Simulation summary

| Crystal | Space group | Case | Method | Result |
|---|---|---|---|---|
| RuRh3Al4 | Pmmm | - | SevenNet-l3i5 (machine-learned potential) | lowest optical phonon at the zone centre (negative if imaginary) 85.00 cm⁻¹ |
| RuPdSrGe2 | I-4m2, tetragonal | - | HSE06 | lowest optical phonon at the zone centre (negative if imaginary) 122.6 cm⁻¹ |
| LaFe2C2 | I4/mmm | +3% biaxial strain in the (001) plane | MACE-MPA-0 (machine-learned potential) | lowest optical phonon at the zone centre (negative if imaginary) 84.42 cm⁻¹ |
| Hg2CdSeTe2 | Imm2, orthorhombic | - | Stillinger-Weber (force field) | lowest optical phonon at the zone centre (negative if imaginary) 47.30 cm⁻¹ |
| Ag2SiS3 | Cc, monoclinic | external pressure of 8 GPa | PBEsol | lowest optical phonon at the zone centre (negative if imaginary) 38.90 cm⁻¹; mean electronic relative permittivity 8.896; long-wavelength refractive index (mean over directions) 2.983 |
| SnNi6Ta | P4/mmm, tetragonal | in the unit cell of TaPt6Sn | r2SCAN | lowest optical phonon at the zone centre (negative if imaginary) -53.83 cm⁻¹ |
| ZrSrP2O8 | P-3m1, trigonal | - | PBEsol | lowest optical phonon at the zone centre (negative if imaginary) -53.14 cm⁻¹; mean electronic relative permittivity 3.203; long-wavelength refractive index (mean over directions) 1.790; birefringence (extraordinary less ordinary index) -0.005 |
| Pt4RuTa | F-43m, cubic | in the unit cell of TaRuNi4 | MACE-MPA-0 (machine-learned potential) | lowest optical phonon at the zone centre (negative if imaginary) -140.9 cm⁻¹ |